DFT results

Calculations on CdPa4O10 in I4/m, No. 87 with DFT (r2SCAN) yield a cell volume of 398.1 Å³ and a number of formula units Z of 2. Calculations on spinel CdIn2O4 in Fd-3m, No. 227 with DFT (PBEsol) yield a volume of the unit cell (Z = 8) of 781.0 Å³. Calculations on Cs2LiSbCl6 in I4/mmm with DFT (PBEsol) yield a unit-cell volume (Z = 2) of 562.3 Å³. Calculations on Al2TiV2O10 in P2_1/m, No. 11 with r2SCAN+U yield a conventional cell volume (60 atoms) of 640.2 Å³.